Calculated properties

r²SCAN+U run on K5Ti3F14 (P4/mnc) finished: formation energy = -3.5 eV/atom
r²SCAN+rVV10 run on SrPb2O2I2 (C2/m), +1% biaxial strain in the (001) plane finished: lowest optical phonon at the zone centre (negative if imaginary) = 39.13 cm⁻¹
r²SCAN+rVV10 run on C20H22N8Pd (P-1, no. 2) finished: energy above hull = 176 meV/atom, cohesive energy = 4.91 eV/atom, density = 1.74 g/cm³
HSE06 run on Na3Ti2VTe6 (C2/m) finished: calculated least direct gap = 0.64 eV
r²SCAN+rVV10 run on AlB2-type YSi2(10-11) grown on hexagonal Ta5N6(10-10) finished: work of separation = 2.85 J/m², shortest distance across = 2.45 Å, contact potential = 0.0965 eV
r²SCAN+rVV10 run on Au3SnSb3 (P-1, no. 2) finished: formation energy = 0.1 eV/atom
r2SCAN run on Sc5SiTe4 (I4/m, no. 87) finished: volume = 25 Å³/atom
r2SCAN run on Ca2InVO6 (P2_1/c, no. 14) finished: mean on site force constant (Ca) = 122 N/m, mean on site force constant (In) = 281 N/m, mean on site force constant (V) = 334 N/m, mean on site force constant (O) = 179 N/m
r²SCAN + spin-orbit coupling run on YScCoRu (F-43m) finished: orbital moments (spins along [1 −1 1], Sc) = -0.003 μB, orbital moments (spins along [1 −1 1], Co) = 0.048 μB, orbital moments (spins along [1 −1 1], Ru) = -0.003 μB, orbital moments (spins along [110], Sc) = -0.002 μB, orbital moments (spins along [110], Co) = 0.049 μB, orbital moments (spins along [110], Ru) = 0.002 μB
r²SCAN+rVV10 run on Sr2Y2Bi2P (I4/mmm, no. 139) finished: states at the Fermi level = 0.61 per eV per atom
r2SCAN run on Ba5Al (P4/mmm, no. 123) finished: electrons per atom (filled shells, Ba 5p) = 6.0, band centre from the Fermi level (filled shells, Ba 5p) = -14.66 eV, electrons per atom (filled shells, Al 3p) = 2.9, band centre from the Fermi level (filled shells, Al 3p) = -0.94 eV
r2SCAN run on Ga2Ge2O7 (C2/m, no. 12) (remark: has imaginary modes) finished: electronic permittivity = 3.57, refractive index = 1.89, birefringence = 0.053, reflectance below the gap = 0.095, electronic polarisability = 13.6 Å³ per formula unit, highest polar longitudinal frequency = 1134 cm-1
r2SCAN run on BiSc3S6 (P21/m), at 600 K finished: median free path (heat carriers) = 2.2 nm, median speed (heat carriers) = 1.8 km/s, median lifetime (heat carriers) = 1.1 ps
HSE06 run on Mg2(OH)3Cl (Pnma, no. 62) finished: calculated band gap = 6.8 eV
r²SCAN+rVV10 run on BaYPdSe3 (Pnma, no. 62) finished: mean Bader charge (Ba) = 1.44 e, mean Bader charge (Y) = 1.94 e, mean Bader charge (Pd) = -0.05 e, mean Bader charge (Se) = -1.11 e
r²SCAN+rVV10 run on C10H6Cl2AuI4N2 (P-1), -2% biaxial strain in the (001) plane finished: density of states within about 0.4 eV of the Fermi level = 0.112 states/eV per atom
r2SCAN run on Zn3ScGaO6 (R3m, no. 160) finished: distance to the next valence band = 0.00 eV
r2SCAN run on LaAl7 (Fm-3m, no. 225) finished: formation energy = 0.0 eV/atom
BEEF-vdW run on Zr4SnC2As (P-6m2) finished: density of states within about 0.4 eV of the Fermi level = 0.376 states/eV per atom
G0W0 with spin-orbit coupling run on InAlN2 (Pna21) finished: calculated band gap = 3.1 eV [expt.: Al0.5In0.5N (alloy, wurtzite, P63mc): optical gap 2.56 eV (film, sputtered on sapphire, degenerate n-type 10^20-10^21 cm-3, Burstein-Moss shifted)]
r²SCAN+rVV10 with HSE06 band edges run on orthorhombic AlGaN2(010) [wurtzite (10-10)] contacted by C49 ZrSi2(010), fit 2 (remark: this method failed a lab check: a barrier's change between two metals on one substrate) finished: electron barrier = 1.27 eV, hole barrier = 3.11 eV
r2SCAN run on Sc4Mg5Ag2 (P2/m, no. 10) finished: states at the Fermi level per eV per atom of its element (Sc 3d) = 1.44, states at the Fermi level per eV per atom of its element (Ag 4d) = 0.060
r²SCAN+rVV10 run on RbCdPuBr6 (P-31c, no. 163) finished: energy above hull = 53 meV/atom, cohesive energy = 3.27 eV/atom, density = 4.59 g/cm³, formation energy with spin-orbit coupling = -1.612 eV/atom
PBEsol run on CaZrWO6 (P312) (remark: doubtful: two programs disagree under PBEsol) finished: calculated smallest direct gap = 3.592 eV
r2SCAN run on ZnScInS4 (Imma, no. 74), at 600 K finished: median free path (heat carriers) = 59 nm, median speed (heat carriers) = 2.8 km/s, median lifetime (heat carriers) = 17 ps
r²SCAN+rVV10 run on Sr2PdAg3Sb4 (P-4m2) finished: states at Fermi level with spin-orbit coupling = 0.33 per eV per atom
r²SCAN+rVV10 with HSE06 band edges run on tetragonal CuInSe2(110) on tetragonal CuGaTe2(110) (remark: this method missed its lab check) finished: conduction offset (film less substrate) = -0.88 eV
r2SCAN run on La4Cu6MgS10 (P-1) finished: elastic constant (C44) = 45.5 GPa, elastic constant (C55) = 35.7 GPa, elastic constant (C66) = 47.2 GPa, elastic constant (C14) = 0.9 GPa, elastic constant (C15) = 2.4 GPa, elastic constant (C16) = -2.0 GPa
r²SCAN+rVV10 run on CsK3ZnSb2 (P6_3/mmc, no. 194) finished: calculated band gap = 1.5 eV
r2SCAN run on Zr2Ir12Si7 (P-3) finished: states at the Fermi level per eV per atom of its element (Zr 4d) = 0.12, states at the Fermi level per eV per atom of its element (Ir 5d) = 0.16, states at the Fermi level per eV per atom of its element (Si 3p) = 0.050
r2SCAN run on TbErW2N6 (C2/c, no. 15) (remark: 4f levels left out) finished: calculated least direct gap = 2.90 eV, calculated band gap with spin-orbit coupling = 2.65 eV, calculated least direct gap with spin-orbit coupling = 2.84 eV
r2SCAN run on Fe3Zn (Fm-3m, no. 225), (111) surface plane finished: surface energy = 2.2 J/m2